Simulation summary

formula, symmetry, functional, result
TiMn2Fe intermetallic, F-43m, r²SCAN, energy above the convex hull 92 meV atom⁻¹; cohesive energy per atom 3.98 eV atom⁻¹; electronic density of states at the Fermi level N(EF) 0.14 per eV per atom; unrenormalised electronic heat capacity coefficient 1.36 mJ/(mol K²); mass density 6.78 g/cm³
Y2Ir2Al, C2/c, r²SCAN, energy above the convex hull 8 meV atom⁻¹; cohesive energy per atom 6.21 eV atom⁻¹; electronic density of states at the Fermi level N(EF) 0.60 per eV per atom; unrenormalised electronic heat capacity coefficient 7.05 mJ/(mol K²); mass density 9.61 g/cm³; formation enthalpy with spin-orbit coupling -0.980 eV atom⁻¹
Cu2AuAl intermetallic, P4/mmm, r²SCAN, energy above the convex hull 23 meV atom⁻¹; cohesive energy per atom 3.92 eV atom⁻¹; electronic density of states at the Fermi level N(EF) 0.28 per eV per atom; unrenormalised electronic heat capacity coefficient 2.68 mJ/(mol K²); mass density 10.66 g/cm³; formation enthalpy with spin-orbit coupling -0.238 eV atom⁻¹
PtCuIn intermetallic, P4/nmm, r²SCAN, energy above the convex hull 89 meV atom⁻¹; cohesive energy per atom 4.32 eV atom⁻¹; electronic density of states at the Fermi level N(EF) 0.38 per eV per atom; unrenormalised electronic heat capacity coefficient 2.70 mJ/(mol K²); mass density 12.35 g/cm³; formation enthalpy with spin-orbit coupling -0.304 eV atom⁻¹